Computed values

At the DFT-r2SCAN level, monoclinic NbTa10 [C2/m, No. 12] shows a Vzz at the Nb nucleus of 0.85 ×10²¹ V/m², a Nb quadrupolar asymmetry parameter ηQ of 0.24, an absolute value of the nuclear quadrupole coupling constant of niobium of 6.57 MHz and a highest-frequency Nb NQR line of 1.09 MHz.

At the r2SCAN+rVV10 level, SnCsI2Br perovskite [P4/mmm, No. 123] shows a Vzz at the I nucleus of 36.4 ×10²¹ V/m², an I quadrupolar asymmetry parameter ηQ of 0.05, an absolute value of the nuclear quadrupole coupling constant of iodine of 606 MHz, a highest-frequency I NQR line of 182 MHz, a Vzz at the Br nucleus of 25.6 ×10²¹ V/m² and a Br quadrupolar asymmetry parameter ηQ of 0.00.

According to r2SCAN+rVV10, monoclinic TlKSiSeS2 [C2/m, No. 12] has a Vzz at the K nucleus of 1.11 ×10²¹ V/m², a K quadrupolar asymmetry parameter ηQ of 0.42, an absolute value of the nuclear quadrupole coupling constant of potassium of 1.62 MHz, a highest-frequency K NQR line of 0.833 MHz, a Vzz at the Tl nucleus of 6.79 ×10²¹ V/m² and a Tl quadrupolar asymmetry parameter ηQ of 0.58.

According to r2SCAN+rVV10, triclinic C26H28CoN6O8 [P-1, No. 2] has a Vzz at the Co nucleus of -12.1 ×10²¹ V/m², a Co quadrupolar asymmetry parameter ηQ of 0.93, an absolute value of the nuclear quadrupole coupling constant of cobalt of 123 MHz and a highest-frequency Co NQR line of 23.9 MHz.

At the r2SCAN+rVV10 level, rhombohedral As2Se2S [R-3m, No. 166] shows a Vzz at the As nucleus of -0.088 ×10²¹ V/m², an As quadrupolar asymmetry parameter ηQ of 0.00, an absolute value of the nuclear quadrupole coupling constant of arsenic of 0.659 MHz, a highest-frequency As NQR line of 0.330 MHz, a Vzz at the Se nucleus of -4.51 ×10²¹ V/m² and a Se quadrupolar asymmetry parameter ηQ of 0.00.

At the r2SCAN+rVV10 level, monoclinic NpBi2Na3Te6 [C2/m, No. 12] shows a Vzz at the Bi nucleus of -3.88 ×10²¹ V/m², a Bi quadrupolar asymmetry parameter ηQ of 0.09, an absolute value of the nuclear quadrupole coupling constant of bismuth of 39.6 MHz and a highest-frequency Bi NQR line of 6.59 MHz.

According to r2SCAN+rVV10, orthorhombic Ag3SbSe4 [Pmn21, No. 31] has a Vzz at the Sb nucleus of -0.86 ×10²¹ V/m², a Sb quadrupolar asymmetry parameter ηQ of 0.74, an absolute value of the nuclear quadrupole coupling constant of antimony of 11.3 MHz and a highest-frequency Sb NQR line of 3.13 MHz.

According to DFT-r2SCAN, rhombohedral Sc4MgCaS8 [R3m, No. 160] has a Vzz at the Ca nucleus of 0.37 ×10²¹ V/m², a Ca quadrupolar asymmetry parameter ηQ of 0.00, an absolute value of the nuclear quadrupole coupling constant of calcium of 0.365 MHz, a highest-frequency Ca NQR line of 0.078 MHz, a Vzz at the Mg nucleus of -0.135 ×10²¹ V/m² and a Mg quadrupolar asymmetry parameter ηQ of 0.00.

According to DFT-r2SCAN, monoclinic AlNa3B4O9 [P21/m, No. 11] has a Vzz at the Al nucleus of -1.05 ×10²¹ V/m², an Al quadrupolar asymmetry parameter ηQ of 0.61, an absolute value of the nuclear quadrupole coupling constant of aluminum of 3.71 MHz and a highest-frequency Al NQR line of 1.05 MHz.

At the r2SCAN+U level, trigonal MnSrAsO6 [P312, No. 149] shows a Vzz at the O nucleus of 7.29 ×10²¹ V/m², an O quadrupolar asymmetry parameter ηQ of 0.80, an absolute value of the nuclear quadrupole coupling constant of oxygen of 4.51 MHz and a highest-frequency O NQR line of 1.23 MHz.

At the DFT-r2SCAN level, hexagonal RhLaAs [P63/mmc, No. 194] shows a Vzz at the Rh nucleus of 10.9 ×10²¹ V/m², a Rh quadrupolar asymmetry parameter ηQ of 0.00, a Vzz at the As nucleus of -3.18 ×10²¹ V/m², an As quadrupolar asymmetry parameter ηQ of 0.00, an absolute value of the nuclear quadrupole coupling constant of arsenic of 23.9 MHz and a highest-frequency As NQR line of 12.0 MHz.

At the r2SCAN+U level, tetragonal Ni2TeO6 [P42/mnm, No. 136] shows a Vzz at the Ni nucleus of -2.24 ×10²¹ V/m², a Ni quadrupolar asymmetry parameter ηQ of 0.21, an absolute value of the nuclear quadrupole coupling constant of nickel of 8.77 MHz, a highest-frequency Ni NQR line of 4.42 MHz, a Vzz at the Te nucleus of -5.91 ×10²¹ V/m² and a Te quadrupolar asymmetry parameter ηQ of 0.43.

At the r2SCAN+rVV10 level, Cs2Bi2PaTe6 [C2/m] shows a Vzz at the Cs nucleus of -8.15 ×10²¹ V/m², a Cs quadrupolar asymmetry parameter ηQ of 0.11, an absolute value of the nuclear quadrupole coupling constant of cesium of 0.676 MHz, a highest-frequency Cs NQR line of 0.145 MHz, a Vzz at the Bi nucleus of -6.37 ×10²¹ V/m² and a Bi quadrupolar asymmetry parameter ηQ of 0.39.

According to DFT-r2SCAN, orthorhombic Ir3Rh2Mo3 [Immm, No. 71] has a Vzz at the Rh nucleus of 0.59 ×10²¹ V/m².

According to DFT-r2SCAN, monoclinic Zn2Pd4La3 [C2/m, No. 12] has a Vzz at the Zn nucleus of 7.98 ×10²¹ V/m², a Zn quadrupolar asymmetry parameter ηQ of 0.19, an absolute value of the nuclear quadrupole coupling constant of zinc of 23.6 MHz and a highest-frequency Zn NQR line of 7.01 MHz.

According to DFT-r2SCAN, tetragonal GaCo9V2 [P4/mmm, No. 123] has a Vzz at the V nucleus of 0.70 ×10²¹ V/m², a V quadrupolar asymmetry parameter ηQ of 0.00, an absolute value of the nuclear quadrupole coupling constant of vanadium of 0.885 MHz, a highest-frequency V NQR line of 0.190 MHz, a Vzz at the Ga nucleus of 0.83 ×10²¹ V/m² and a Ga quadrupolar asymmetry parameter ηQ of 0.00.

At the r2SCAN+U+rVV10 level, monoclinic MnH2Cl6 [C2/c, No. 15] shows a Vzz at the Mn nucleus of 1.89 ×10²¹ V/m², a Mn quadrupolar asymmetry parameter ηQ of 0.32, an absolute value of the nuclear quadrupole coupling constant of manganese of 15.1 MHz, a highest-frequency Mn NQR line of 4.43 MHz, a Vzz at the H nucleus of 2.20 ×10²¹ V/m² and a H quadrupolar asymmetry parameter ηQ of 0.02.

At the r2SCAN+rVV10 level, BaLaAgTe2Se [Cmcm] shows a Vzz at the Se nucleus of 11.2 ×10²¹ V/m² and a Se quadrupolar asymmetry parameter ηQ of 0.98.

According to DFT-r2SCAN, tetragonal AlIn4Ag3La2 [P-4m2, No. 115] has a Vzz at the La nucleus of 6.01 ×10²¹ V/m², a La quadrupolar asymmetry parameter ηQ of 0.45, an absolute value of the nuclear quadrupole coupling constant of lanthanum of 29.9 MHz, a highest-frequency La NQR line of 6.28 MHz, a Vzz at the Al nucleus of -1.35 ×10²¹ V/m² and an Al quadrupolar asymmetry parameter ηQ of 0.00.

At the DFT-r2SCAN level, NaBa4B10O18BrF2 [P21/c] shows a Vzz at the Na nucleus of -1.68 ×10²¹ V/m², a Na quadrupolar asymmetry parameter ηQ of 0.36, an absolute value of the nuclear quadrupole coupling constant of sodium of 4.21 MHz, a highest-frequency Na NQR line of 2.15 MHz, a Vzz at the Br nucleus of -9.07 ×10²¹ V/m² and a Br quadrupolar asymmetry parameter ηQ of 0.18.

At the r2SCAN+rVV10 level, trigonal ScLuRb2S4 [P-3m1, No. 164] shows a Vzz at the Rb nucleus of -8.91 ×10²¹ V/m², a Rb quadrupolar asymmetry parameter ηQ of 0.00, an absolute value of the nuclear quadrupole coupling constant of rubidium of 28.8 MHz, a highest-frequency Rb NQR line of 14.4 MHz, a Vzz at the Lu nucleus of 2.49 ×10²¹ V/m² and a Lu quadrupolar asymmetry parameter ηQ of 0.00.

At the DFT-r2SCAN level, tetragonal Ru2TaYb [P4/mmm, No. 123] shows a Vzz at the Ta nucleus of 1.40 ×10²¹ V/m², a Ta quadrupolar asymmetry parameter ηQ of 0.00, an absolute value of the nuclear quadrupole coupling constant of tantalum of 108 MHz, a highest-frequency Ta NQR line of 23.0 MHz, a Vzz at the Ru nucleus of 2.16 ×10²¹ V/m² and a Ru quadrupolar asymmetry parameter ηQ of 0.00.

At the DFT-r2SCAN level, monoclinic Fe2Ba2NaN3 [C2/c, No. 15] shows a Vzz at the Na nucleus of -3.97 ×10²¹ V/m², a Na quadrupolar asymmetry parameter ηQ of 0.10, an absolute value of the nuclear quadrupole coupling constant of sodium of 9.99 MHz, a highest-frequency Na NQR line of 5.01 MHz, a Vzz at the Ba nucleus of -13.2 ×10²¹ V/m² and a Ba quadrupolar asymmetry parameter ηQ of 0.38.

According to DFT-r2SCAN, Ra2LaTaO6 [C2/m] has a Vzz at the Ra nucleus of -4.87 ×10²¹ V/m², a Ra quadrupolar asymmetry parameter ηQ of 0.74, a Vzz at the La nucleus of -1.65 ×10²¹ V/m², a La quadrupolar asymmetry parameter ηQ of 0.95, an absolute value of the nuclear quadrupole coupling constant of lanthanum of 8.22 MHz and a highest-frequency La NQR line of 1.59 MHz.